[DFT-r2SCAN] InRh6Mo [P4/mmm]: electrons per atom (filled shells, In 5p) = 2.1, band centre from the Fermi level (filled shells, In 5p) = -3.72 eV
[MS2] CdSr2O3 [Immm]: calculated smallest direct gap = 2.349 eV
[r2SCAN with HSE06 band edges] dolomite-type MgSnB2O6, F replacing O (F_{O}), growth conditions most conducive to defect formation: formation energy with Fermi level at valence band top (charge +1) = -2.04 eV, formation energy with Fermi level at valence band top (charge 0) = 2.57 eV, formation energy with Fermi level at valence band top (charge -1) = 7.24 eV
[r2SCAN+rVV10] PdGeSeS2 [C2/m]: energy of formation = -0.40 eV per atom
[DFT-r2SCAN] AuPtLaCa [F-43m]: volume = 23.9 Å³ per atom
[DFT-r2SCAN] ZnLiRbS2 [I-4m2]: volume = 21.6 Å³ per atom
[DFT-r2SCAN] FeMn2Ti [F-43m]: interband ε2 (3 eV) = 16, interband ε2 (5 eV) = 8.3
[r2SCAN+rVV10] Cs4YNp3S8 [R-3m]: effective density of valence states at 300 K = 6.4e+19 per cm³, distance to the next valence band of its spin = 0.00 eV, distance to the valence top of the other spin = 2.18 eV
[DFT-r2SCAN] Au5YCa4 [P4/mmm]: interband ε2 (0.5 eV) = 48, interband ε2 (0.75 eV) = 20, interband ε2 (1 eV) = 9.2, interband ε2 (1.25 eV) = 5.4, interband ε2 (1.5 eV) = 4.4, interband ε2 (2 eV) = 3.5
[DFT-r2SCAN] TaMgN2 [P63/mmc], treated as non-magnetic: volume = 10.3 Å³ per atom
[DFT-r2SCAN] Al16Zn8O31 [R3m]: shear modulus = 107 GPa, Young's modulus = 272 GPa
[r2SCAN+rVV10 with dielectric-dependent hybrid r2SCAN band edges] CuGaTe2 (110) [I-42d]/CuInSe2 (110) [I-42d] interface: valence offset (film less substrate) = 0.57 eV
[r2SCAN+U] VMnLiO4 [Cmcm], 300 K: lattice thermal conductivity = 6.2 W/(m K), isotopically pure lattice thermal conductivity = 6.2 W/(m K), lattice thermal conductivity in 100 nm grains = 4.6 W/(m K), lattice thermal diffusivity = 2.2 mm²/s, isochoric heat capacity = 2.75 MJ/(m³ K), heat capacity weighted anharmonic linewidth percent of frequency = 4.2
[DFT-r2SCAN] Al9Fe2Y [I41/amd]: calculated band gap = 0.00 eV
[DFT-r2SCAN] Zn5CdS4Se2 [P3m1], +4.5% shear deformation between [0001] and [11-20]: calculated smallest direct gap = 1.892 eV
[DFT-r2SCAN] Al3RhScY2Ge2 [Amm2]: bulk modulus = 104 GPa
[DFT-r2SCAN] InMnLa3S7 [P63], 600 K: median free path (heat carriers) = 20 nm, median speed (heat carriers) = 2.2 km/s, median lifetime (heat carriers) = 7.0 ps
[DFT-HSE06] TiCs2I5 [I4mm]: calculated band gap = 2.58 eV
[DFT-r2SCAN] BaPd2As2 [P21/m]: electrons per atom (filled shells, Ba 5p) = 6.0, band centre from the Fermi level (filled shells, Ba 5p) = -13.19 eV, electrons per atom (filled shells, Pd 4d) = 9.3, band centre from the Fermi level (filled shells, Pd 4d) = -3.19 eV, electrons per atom (filled shells, As 4s) = 1.7, band centre from the Fermi level (filled shells, As 4s) = -11.01 eV
[r2SCAN+rVV10] Y3SbSe2 [P-3m1]: width of hyperbolic range = 0.00 eV, mean interband ε2 from 800 to 2500 nm = 13
[DFT-r2SCAN] NiCoSi4 [P4/mmm], dilute Sr solute (remark: it replaces Si): heat of solution at saturation = 5.57 eV, change of volume = 21.4 Å³ per solute atom
[DFT-r2SCAN] Zn2AuPd6 [P42/mnm]: colour CIELAB (L*) = 81, colour CIELAB (a*) = 1, colour CIELAB (b*) = 3, colour CIELAB (C*) = 3
[DFT-PBEsol] Zr2ScLiO6 [R3]: mean electron mass = 2.09 electron masses
[DFT-r2SCAN] CrSc3Mg2S8 [R-3m]: electrons per atom (filled shells, Sc 3d) = 1.6, electrons per atom (filled shells, Cr 3d) = 4.6, band centre from the valence band top (filled shells, Cr 3d) = -1.76 eV, electrons per atom (filled shells, S 3p) = 5.0, band centre from the valence band top (filled shells, S 3p) = -2.10 eV